Simulation summary

SevenNet-l3i5 (machine-learned potential) gives C4Si3V [R3m] a volume of the unit cell (hexagonal axes) of 256.8 Å³, a number of atoms in the cell of 24 and a volume per atom of 10.70 Å³.
DFT-HSE06 gives calcium magnesium tungstate [R3] a volume of the unit cell (hexagonal axes, Z = 3) of 351.3 Å³.
DFT-PBEsol predicts that CGe3Sn4 [P-43m] has a volume of the unit cell of 199.5 Å³, a number of atoms in the cell of 8 and a volume per atom of 24.94 Å³.
DFT-HSE06 predicts that BeAg2SnTe3S [P1] has a volume of the unit cell (Z = 1) of 222.5 Å³.
DFT-HSE06 predicts that FeSi-type cobalt monosilicide has a volume of the unit cell of 87.76 Å³, a number of atoms in the cell of 8 and a volume per atom of 10.97 Å³.
DFT-r2SCAN predicts that Li2O3Tc [C2/m] has a volume of the unit cell of 214.1 Å³ and a number of formula units Z of 4.
DFT-r2SCAN gives Al4PSb3 [P-4m2] a volume of the unit cell (8 atoms) of 216.2 Å³.
DFT-HSE06 gives Al4CuIr3La2 [P-4m2] a volume of the unit cell of 187.9 Å³ and a number of formula units Z of 1.
PBEsol+D3(BJ) gives Ba2CaSeO6 [Fm-3m] a volume of the unit cell of 533.2 Å³, a number of formula units Z of 4 and a volume per atom of 13.33 Å³.
DFT-r2SCAN gives Al2Ge2Sr [P-3m1] a volume of the unit cell (Z = 1) of 115.5 Å³.
DFT-PBE predicts that Bi2PbTe4 [I-4m2] has a volume of the unit cell of 519.6 Å³ and a number of formula units Z of 2.
AM05 gives NaIn3 [I4/mmm] a volume of the unit cell of 200.9 Å³ and a number of atoms in the cell of 8.
DFT-PBEsol predicts that AuFe2Zr3 [P4/mmm] has a volume of the unit cell (6 atoms) of 99.57 Å³ and a volume per atom of 16.60 Å³.
PET-OMat-S (machine-learned potential) gives TaSbO5 [Pmc21] a volume of the unit cell of 198.0 Å³ and a number of atoms in the cell of 14.
DFT-r2SCAN gives AlCo2Si [Fm-3m] a volume of the unit cell (16 atoms) of 172.8 Å³ and a volume per atom of 10.80 Å³.
r²SCAN+rVV10 predicts that Ag8CrHg7Sb8Se16 [P1] has a volume of the unit cell (Z = 1) of 1058 Å³.
DFT-r2SCAN gives GeNiPdPt [Fmmm] a volume of the unit cell of 439.4 Å³ and a number of atoms in the cell of 32.
DFT-r2SCAN gives YRhIn2 [Cmcm] a volume of the unit cell of 346.2 Å³ and a number of atoms in the cell of 16.
LAK predicts that Ag2SnWO6 [R-3] has a volume of the unit cell (hexagonal axes, Z = 3) of 370.3 Å³ and a volume per atom of 12.34 Å³.
r²SCAN+rVV10 gives NiSSe [Pca2_1] a volume of the unit cell of 207.8 Å³ and a number of formula units Z of 4.
DFT-PBEsol gives Sc6HfZrO2 [Cm] a volume of the unit cell of 366.9 Å³ and a number of formula units Z of 2.
PET-OMAD-S (machine-learned potential) predicts that Al7GaN4Sb4 [R3m] has a volume of the unit cell (hexagonal axes, 48 atoms) of 817.0 Å³ and a volume per atom of 17.02 Å³.
DFT-r2SCAN gives Al2AsP [P-4m2] a volume of the unit cell of 173.1 Å³, a number of formula units Z of 2 and a volume per atom of 21.64 Å³.
DFT-HSE06 gives BiO6TcV [P1] a volume of the unit cell (Z = 1) of 133.3 Å³.